First-principles data

| Formula | Symmetry | Method | Result |
|---|---|---|---|
| orthorhombic Hg3CaSTe3 | Amm2 | PBEsol | cell volume V (16 atoms) 546.5 Å³ |
| orthorhombic NiYC2 | Amm2 | r2SCAN+rVV10 | volume of the unit cell 96.08 Å³; number of formula units Z 2 |
| tetragonal PdPtNb2 | P4/mmm | PET-OMat-S (machine-learned potential) | cell volume (4 atoms) 65.85 Å³ |
| Ni6SbSe2 | I4mm | WC | unit cell volume 251.8 Å³; number of atoms in the cell 18; volume per atom 13.99 Å³ |
| rhombohedral mercury(II) hexafluorosilicate | R-3 | r2SCAN+rVV10 | unit cell volume (hexagonal axes, Z = 3) 287.4 Å³ |
| MgZn3Po4 | P-43m | HSE06 | cell volume V 266.0 Å³; number of atoms in the cell 8; volume per atom 33.24 Å³ |
| VPdNi | P-6m2 | HSE06 | unit cell volume 38.06 Å³; number of formula units Z 1; volume per atom 12.69 Å³ |
| hexagonal PdCo | P-6m2 | EAM (force field) | volume of the unit cell (2 atoms) 26.38 Å³; volume per atom 13.19 Å³ |
| monoclinic CASN | P2_1 | HSE06 | cell volume (12 atoms) 139.9 Å³ |
| orthorhombic GeSi3 | Pmm2 | PBEsol | volume of the conventional unit cell 165.0 Å³; number of formula units Z 2 |
| orthorhombic CoZnCsF6 | Imma | PBE+U | cell volume (36 atoms) 582.1 Å³ |
| orthorhombic InLiSi2Se6 | Fdd2 | r2SCAN+rVV10 | unit-cell volume 2116 Å³; number of formula units Z 8; volume per atom 26.45 Å³ |
| AuInSTe | R3m | HSE06 | cell volume (hexagonal axes) 356.4 Å³; number of formula units Z 3 |
| Hg2Si2O5 | C2 | r2SCANh | volume of the unit cell (18 atoms) 311.4 Å³; volume per atom 17.30 Å³ |
| tetragonal MgCuPb2O4 | P4/mmm | LDA | unit cell volume 120.0 Å³; number of atoms in the cell 8 |
| In2Ga2Sb3As | R3m | PBEsol | conventional cell volume (hexagonal axes) 722.1 Å³; number of formula units Z 3 |
| CuNiF6 | R-3 | r2SCAN | cell volume (hexagonal axes) 260.2 Å³; number of formula units Z 3; volume per atom 10.84 Å³ |
| UNiAs2 | P4/nmm | r2SCAN | volume of the unit cell 146.2 Å³; number of formula units Z 2 |
| Rb2SiGeH6 | Pm | PBEsol | unit-cell volume 175.5 Å³; number of atoms in the cell 10; volume per atom 17.55 Å³ |
| ScOsB2 | Pnma | r2SCAN | volume of the unit cell (16 atoms) 180.2 Å³ |
| orthorhombic YBH4Br2 | I222 | r2SCAN+rVV10 | conventional cell volume 265.8 Å³; number of atoms in the cell 16 |
| orthorhombic SnSr2Se5 | P2_12_12 | r2SCAN | volume of the unit cell (Z = 8) 1770 Å³ |
| orthorhombic Al4GaN5 | Immm | r2SCAN | volume of the conventional unit cell 169.2 Å³; number of formula units Z 2; volume per atom 8.462 Å³ |
| tetragonal AlNiCo2 | P4/mmm | HSE03 | volume of the unit cell 46.93 Å³; number of atoms in the cell 4; volume per atom 11.73 Å³ |